Computed values

Formula, Space group, Theory, Conventional cell volume [Å³], Number of atoms in the cell, Volume per atom [Å³]
V2C, Pbcn, r2SCAN, 129.5, 12, 10.79
triclinic strontium lithium aluminum nitride, "P-1, No. 2", r²SCAN+D3, 407.5, 36, 11.32